First-principles data

Q: What does r2SCAN+rVV10 give for Ta5VS4 in Aem2?
A: The volume of the conventional unit cell (40 atoms) is 715.6 Å³.

Task: estimate the revPBE result for Hf2PbSiO8 in I-4m2.
Answer: unit cell volume 309.5 Å³ and number of formula units Z 2

Task: estimate the r²SCAN result for Ti2V2N3 in C2/m.
Answer: cell volume V (Z = 2) 142.0 Å³

Task: estimate the r2SCAN+U+rVV10 result for MgTiMo(PO4)3 in R3c.
Answer: volume of the conventional unit cell (hexagonal axes, Z = 6) 1338 Å³

Task: estimate the GGA-PBEsol result for Ag6As2O6SeS in R3.
Answer: conventional cell volume (hexagonal axes, Z = 3) 825.6 Å³ and volume per atom 17.20 Å³

Task: estimate the GGA-PBE result for SnGeSi4O12 in C2.
Answer: conventional cell volume 512.2 Å³, number of formula units Z 2 and volume per atom 14.23 Å³

Task: estimate the r²SCAN result for SrMo2SnAs6 in P1.
Answer: volume of the unit cell 429.8 Å³ and number of atoms in the cell 20

Q: What does SevenNet-l3i5 (machine-learned potential) give for In2GaAlSb4 in P-4m2?
A: The cell volume is 265.2 Å³ and the number of formula units Z is 1.

Q: What does GGA-PBEsol give for MgTi2P2O10 in P2_1/c?
A: The unit cell volume (Z = 2) is 347.9 Å³.

Q: What does r²SCAN give for Sc2CoIn8 in P4/mmm?
A: The conventional cell volume is 236.9 Å³ and the number of formula units Z is 1.

Q: What does r²SCAN give for BaZn(CO3)2 in P63/m?
A: The volume of the unit cell (Z = 2) is 249.2 Å³.

Task: estimate the PBE+D3(BJ) result for tetragonal FeTe.
Answer: volume of the unit cell 81.51 Å³ and number of atoms in the cell 4